Calculated properties

When the Ti2Pd3/3C-SiC(100) interface is calculated with DFT (r2SCAN), the interface energy E_int is 1.22 J/m2.

We ran DFT (r2SCAN) on the Ni2Si/AlSb(001) interface and found that its interface energy E_int is 0.99 J/m2.

When Ti2Cu3 on CdZnTe2(001) is calculated with DFT (r2SCAN), the interface energy E_int is 0.34 J/m2.

When the YZn3/6H-SiC(0001) interface is calculated with DFT (r2SCAN), the interface energy E_int is 1.63 J/m2.

We ran DFT (r2SCAN) on the PtGa2/diamond(110) interface and found that its interface energy E_int is 4.09 J/m2.

We ran DFT (r2SCAN) on the Hf2Si/Si(100) interface, with interfacial Ir and found that its interface energy E_int is 0.59 J/m2.

When the ZrNi3/GaAs(100) interface is calculated with DFT (r2SCAN), the interface energy E_int is 0.79 J/m2.

When ScAs on β-Ga2O3(100) is calculated with DFT (r2SCAN), the interface energy E_int is -1.30 J/m2.

When IrSi on GaAs(001) is calculated with DFT (r2SCAN), the interface energy E_int is 1.51 J/m2.

We ran DFT (r2SCAN) on the HfGe/3C-SiC(100) interface and found that its interface energy E_int is 1.90 J/m2.

When Rh2P on GaAs(001) is calculated with DFT (r2SCAN), the interface energy E_int is 1.06 J/m2.

We ran DFT (r2SCAN) on the AuGa/AlP(110) interface and found that its interface energy E_int is 0.78 J/m2.

We ran DFT (r2SCAN) on the Ni3Sb/BP(001) interface and found that its interface energy E_int is 0.59 J/m2.

When the Au/ZnS(110) interface is calculated with DFT (r2SCAN), the interface energy E_int is 1.05 J/m2.

When the PdSn/F-terminated diamond(110) interface is calculated with DFT (r2SCAN), the interface energy E_int is -3.77 J/m2.

We ran DFT (r2SCAN) on the VB/β-Ga2O3(010) interface and found that its interface energy E_int is 2.65 J/m2.

We ran DFT (r2SCAN) on the VSi2/ZnS(110) interface and found that its interface energy E_int is 1.71 J/m2.

When the VAu2/ZnO(10-10) interface is calculated with DFT (r2SCAN), the interface energy E_int is 0.48 J/m2.

When the TaC/GaN(000-1) interface is calculated with DFT (r2SCAN), the interface energy E_int is -0.21 J/m2.

When the Tm/AlAs(110) interface is calculated with DFT (r2SCAN), the interface energy E_int is -2.42 J/m2.

We ran DFT (r2SCAN) on the Ir2Si/Ge(110) interface and found that its interface energy E_int is 1.25 J/m2.

We ran DFT (r2SCAN) on VPd3 on GaAs(110) and found that its interface energy E_int is 0.36 J/m2.

We ran DFT (r2SCAN) on NiSb on AlSb(001) and found that its interface energy E_int is 0.72 J/m2.

When the ZrNi2Ga/CdSe(10-10) interface is calculated with DFT (r2SCAN), the interface energy E_int is -0.27 J/m2.

We ran DFT (r2SCAN) on the VP/ZnO(10-10) interface and found that its interface energy E_int is 0.43 J/m2.

We ran DFT (r2SCAN) on the Sm/InAs(110) interface and found that its interface energy E_int is -2.43 J/m2.

We ran DFT (r2SCAN) on the Zr2Cu/ZnO(000-1) interface and found that its interface energy E_int is -4.72 J/m2.

We ran DFT (r2SCAN) on the RuB2/AlGaN2(0001) interface and found that its interface energy E_int is 1.61 J/m2.

We ran DFT (r2SCAN) on the Ta/ZnTe(110) interface and found that its interface energy E_int is 0.99 J/m2.

When the RhSn2/ZnSe(001) interface is calculated with DFT (r2SCAN), the interface energy E_int is 0.90 J/m2.

When the Cd/AlN(000-1) interface is calculated with DFT (r2SCAN), the interface energy E_int is 1.78 J/m2.

When the NbPd3/AlGaN2(000-1) interface is calculated with DFT (r2SCAN), the interface energy E_int is 1.47 J/m2.